compound  space group  method  rigidity modulus [GPa]  Young's modulus of elasticity [GPa]
calcium lanthanum palladium oxide CaLa2PdO6  P21/c  r2SCAN  61  160